DFT results

r²SCAN run on KNa2TaO4 [I-42m, no. 121] finished: E above hull = 39 meV atom⁻¹, crystal binding energy relative to isolated atoms = 5.25 eV atom⁻¹, ρ_calc = 4.28 g/cc, formation energy with SOC = -2.460 eV atom⁻¹
r2SCAN+rVV10 run on 3R-molybdenum disulphide finished: B/G ratio = 1.46, longitudinal wave speed cL = 4.73 km s⁻¹, vt = 2.83 km s⁻¹, average sound velocity = 3.13 km s⁻¹, characteristic Debye temperature Θ = 356 K, theoretical minimum κL = 0.84 W m⁻¹ K⁻¹ [measured: MoS2 (P63/mmc): Debye temperature = 290 K (calorimetric, fit at T near theta/2); MoS2 (molybdenite, P63/mmc): longitudinal speed of sound = 3.9 km/s, transverse speed of sound = 1.85 km/s]
sX-LDA run on Pb3Zn2S5 [Cm, no. 8], substitutional antimony on the sulfur site (SbS) (site 3 of 5), site fraction 1/15 (remark: doubtful) finished: total magnetic moment per cell = 1 Bohr magnetons
r2SCAN+rVV10 run on BaSr3Pt [I4mm, no. 107] finished: main component Vzz of the EFG tensor at Ba = -2.67 ×10²¹ V/m², asymmetry parameter η of the Ba EFG tensor = 0.00, absolute value of eQV_zz/h at the barium nucleus = 15.2 MHz, highest zero-field quadrupole resonance frequency of the Ba nuclei = 7.62 MHz
r2SCAN+U run on double perovskite La2NiPtO6, for T = 600 K finished: frequency at 50% cumulative lattice thermal conductivity for 100 nm grains = 60 cm⁻¹, frequency at 90% cumulative lattice thermal conductivity for 100 nm grains = 165 cm⁻¹
r²SCAN run on GdAgP4O12 [P21/c] finished: minimum P–O interatomic distance = 1.48 Å, minimum Gd–O interatomic distance = 2.34 Å, minimum Ag–O interatomic distance = 2.46 Å
HSE run on Ni5O8 [C2/m, no. 12], (1 0 0)-oriented surface, Ni-terminated, with 4 O beneath, from the bulk band edges finished: surface ionisation energy = 6.67 eV
PET-OMat-S (machine-learned potential) run on Ba2Au [P-3m1, no. 164], +1.5% shear, axes [11-20] and [0001] finished: lowest zone-center optical phonon frequency (negative if imaginary) = 57.62 cm⁻¹
r²SCAN run on CuIrSiS4 [Imma, no. 74], (1 0 1)-oriented surface, Si-terminated, with Cu beneath and, on the other side, Cu-terminated, with 3 S beneath finished: average surface energy = 0.87 J/m², average isotropic surface stress (positive = tensile) = -0.2 N/m
r²SCAN run on La10Si8O3 [P6/mmm], neutral La vacancy, site 6l at 0.21 0.42 0, La-rich finished: formation energy before relaxation = 3.38 eV
r²SCAN run on Mg2RuSi2 [C2/m, no. 12] finished: real dielectric function ε1(633 nm) = 2.8, imaginary permittivity ε″ at 633 nm = 16
r2SCAN with HSE06 band edges run on BaCu6Ge2S8 [Pbcm, no. 57], copper vacancy (VCu), 8e site (0.44, 0.59, 0.55) finished: ε(0/-) − Ev = 0.09 eV, Ec − ε(0/-) = 2.00 eV